Calculated properties

crystal & symmetry & method & remark & result \\
\hline
Na$_{2}$BaS$_{2}$ & #164 & LDA & - & unit cell volume (5 atoms) 127.0 Å³ \\
Al$_{2}$ZrO$_{5}$ & #63 & r²SCAN & - & unit cell volume (32 atoms) 356.8 Å³ \\
TaVC$_{2}$ & #123 & optB86b-vdW & - & unit cell volume 40.80 Å³; number of atoms in the cell 4 \\
In2SnI4 & Cmmm & r2SCAN+rVV10 & - & unit cell volume 622.7 Å³; number of formula units Z 2 \\
ZrRuCu$_{2}$ & #123 & AM05 & - & unit cell volume 56.40 Å³; number of atoms in the cell 4 \\
Li$_{3}$MgN & #164 & r²SCAN & - & unit cell volume (Z = 2) 151.2 Å³ \\
CoAg$_{3}$Cu$_{2}$Sn$_{6}$ & #164 & LDA & - & unit cell volume (12 atoms) 232.1 Å³ \\
WInCl$_{6}$ & #216 & PBEsol & - & unit cell volume 883.5 Å³; number of atoms in the cell 32 \\
V$_{6}$Cr$_{5}$Tl & #71 & r²SCAN & - & unit cell volume (Z = 2) 313.9 Å³ \\
CaRu2GeP & I4mm & r²SCAN & - & unit cell volume (10 atoms) 169.4 Å³ \\
cadmium pyrovanadate (Cd$_{2}$V$_{2}$O$_{7}$) & #12 & HSE06 & - & unit cell volume (Z = 2) 311.7 Å³ \\
Ca$_{2}$LaAu$_{2}$ & #59 & r²SCAN & - & unit cell volume 291.7 Å³; number of formula units Z 2; volume per atom 29.17 Å³ \\
PbFCl-type zirconium oxysulfide & - & r²SCAN & - & unit cell volume 82.56 Å³; number of formula units Z 2 \\
CsSmCdSe$_{3}$ & #63 & PBE & - & unit cell volume (Z = 4) 810.5 Å³ \\
Rh$_{2}$PdAuNi$_{4}$Ge$_{4}$ & #107 & HSE06 & - & unit cell volume (24 atoms) 318.9 Å³ \\
Ag$_{2}$IBr & #123 & PBE & - & unit cell volume (4 atoms) 103.9 Å³ \\
RhCoIr$_{2}$Ba$_{2}$B$_{4}$ & C222, #21 & BEEF-vdW & - & unit cell volume 345.6 Å³; number of formula units Z 2; volume per atom 17.28 Å³ \\
Cs2V4O9 & I-42d & r²SCAN & - & unit cell volume (Z = 4) 999.0 Å³ \\
Ga4TeSeS2 & Pm & LDA & doubtful: it relaxed to a cell whose proportions differ from the given one's by over 8% & unit cell volume 196.6 Å³; number of formula units Z 1 \\
PbSe2 & P42/mnm & HSE06 & - & unit cell volume 184.0 Å³; number of formula units Z 2 \\
Mg6CdAl & P4/mmm & SevenNet-l3i5 (machine-learned potential) & - & unit cell volume (Z = 1) 171.8 Å³ \\
Mg$_{2}$PdAl & #123 & SevenNet-0 (machine-learned potential) & - & unit cell volume 68.06 Å³; number of atoms in the cell 4 \\
B3AlSb4 & Pm & optB88-vdW & - & unit cell volume 171.9 Å³; number of atoms in the cell 8 \\
μ-phase Ta$_{6}$Ni$_{7}$ & - & r²SCAN & - & unit cell volume (hexagonal axes, Z = 3) 532.0 Å³ \\
half-Heusler yttrium platinum antimonide & - & PBEsol & - & unit cell volume (12 atoms) 278.3 Å³ \\
B$_{5}$N$_{4}$Sb & #82 & PET-MAD-S 1.6+D3(BJ) (machine-learned potential) & - & unit cell volume 160.3 Å³; number of formula units Z 2 \\
Ir$_{2}$Al$_{3}$ & #164 & r²SCAN & - & unit cell volume (Z = 1) 77.45 Å³ \\
HfGe & #63 & r²SCAN & - & unit cell volume 144.9 Å³; number of atoms in the cell 8; volume per atom 18.11 Å³ \\
AgGa$_{2}$AsTe$_{2}$ & #119 & r²SCAN & - & unit cell volume (12 atoms) 334.3 Å³; volume per atom 27.86 Å³ \\
WMoS$_{2}$Se$_{2}$ & #156 & GFN1-xTB (tight binding) & - & unit cell volume (12 atoms) 217.7 Å³ \\
In2AlGaP2Sb2 & Pm & SG4 & - & unit cell volume 213.5 Å³; number of atoms in the cell 8 \\
SnSi$_{7}$ & #146 & PBEsol & - & unit cell volume (hexagonal axes) 462.5 Å³; number of formula units Z 3 \\